CrIr7 [Fm-3m], +3% biaxial strain in the (111) plane / r2SCAN / average DOS within approximately ±0.2 eV of the Fermi level: 0.836 states/eV per atom / spin polarization near the Fermi level: 18.64 % / largest local magnetic moment (spin contribution): 2.861 μ_B / M_orb for the most magnetic atomic species: 0.061 μ_B / energy difference ΔE with respect to the unstrained lattice: 55.23 meV atom⁻¹ / mean in-plane stress σ∥ (positive = tensile): 19.29 GPa
V4MoAl [P4/mmm], at 4 GPa / HISS / average DOS within approximately ±0.2 eV of the Fermi level: 0.527 states/eV per atom
V6GaP [Pm-3] / r2SCAN / interband ε2 at 3 eV: 22 / interband ε2 at 5 eV: 9.8
Ba2Rh [P6_3mc] / r²SCAN+rVV10 / monolayer strain on release from the crystal: -0.3 % / bulk layer spacing d: 7.05 Å / nearest atom-pair distance across the interlayer gap: 4.67 Å
Ge4SSeTe2 [R3m] / rev-vdW-DF2 / lowest zone-center optical phonon frequency (negative if imaginary): 44.86 cm^-1
Mg3Pd4Ga4 [Immm] / r2SCAN / CIELAB lightness L*: 88 / colour parameter a*: -1 / yellowness (b*): 8 / C*: 8
BaMgSe2 [Pnma] / r²SCAN+rVV10 / n-type DOS effective mass: 0.48 m_e / CB effective density of states at 300 K: 8.2e+18 cm⁻³ / ΔE to next CB: 0.33 eV / mh: 0.63 m_e / DOS effective mass m*_DOS (holes): 1.8 m_e / Nv at 300 K: 5.9e+19 cm⁻³
Ca2Mn2C2N [C2/m] / r2SCAN / ⟨V_Bader⟩(Ca): 12.6 Å³ / ⟨V_Bader⟩(Mn): 10.0 Å³ / ⟨V_Bader⟩(C): 16.3 Å³ / ⟨V_Bader⟩(N): 13.0 Å³
film of Ti5Si3(10-10) (P6_3/mcm) on SnSe(100) (Pnma) / r²SCAN+rVV10 (remark: this method failed a lab check: work of separation) / ideal work of separation: 2.29 J/m^2
Ca2PtO4 [Cmmm], at 600 K / r2SCAN / median free path of the heat carriers: 22 nm / median heat-carrier speed: 3.2 km/s / median heat-carrier lifetime: 7.0 ps
olivine-type magnesium thioaluminate, missing aluminum atom, site 4a at 0 0 0 / r²SCAN with HSE06 band edges / number of unpaired spins in charge state -1: 0.00 / number of unpaired spins in charge state -2: 1 / number of unpaired spins in charge state -3: 0.00
Li2TlMnCl8 [P-1] / r²SCAN+U / hole effective mass mh* at 22° to the [101] axis: 1.9 m_e / hole effective mass mh* at 12° to the [1−10] axis: 3.9 m_e / hole effective mass mh* at 19° to the [11−1] axis: 9.8 m_e
ZrRh5Ga4 [P4/mmm] / r2SCAN / number of electrons in occupied 4p states per Ga atom: 2.1 / occupied Ga 4p band center relative to the Fermi level: -4.63 eV
CoNi8Cu6 [I4/m] / r2SCAN / E_f: 0.05 eV/atom
film of Cd(0001) (P6_3/mmc) on MgO(100) (Fm-3m) / r²SCAN+rVV10 (remark: this method failed a lab check: work of separation) / ideal work of separation: 0.509 J/m^2
CaV4O4(PO4)4 [P-1] / r²SCAN+U / hole effective mass mh* at 13° to the [011] axis: 1.4 m_e / hole effective mass at 9° from the normal to the bc plane: 2.7 m_e / hole effective mass mh* at 10° to the [01−1] axis: 10 m_e